Computed values

At the SevenNet-l3i5 (machine-learned potential) level, LuYIr₆BC₃ [P6̄m2, hexagonal] shows a unit cell volume (12 atoms) of 158.3 Å³ and a volume per atom of 13.19 Å³. At the r2SCAN+rVV10 level, BiBr$_{2}$Cl [No. 62] shows a conventional cell volume (16 atoms) of 474.9 Å³. At the PET-OMat-S (machine-learned potential) level, Ag$_{2}$CdSiTe$_{4}$ [No. 39] shows a unit-cell volume (Z = 4) of 1050 Å³. According to r²SCAN, NaAgO$_{2}$ [No. 12] has a conventional cell volume (Z = 2) of 103.4 Å³. At the PET-MAD-S 1.6 (machine-learned potential) level, BeHgS$_{2}$ [No. 26] shows a cell volume of 155.1 Å³, a number of atoms in the cell of 8 and a volume per atom of 19.39 Å³. At the PBEsol level, Y2Ni6B [Fm-3m] shows a volume of the unit cell of 460.8 Å³ and a number of formula units Z of 4. At the SevenNet-0 (machine-learned potential) level, Mg6Zn2N [P4/mmm] shows a unit cell volume of 161.7 Å³ and a number of formula units Z of 1. At the r2SCAN+rVV10 level, Cr2Te2I [Pnma] shows a volume of the unit cell (Z = 4) of 545.4 Å³.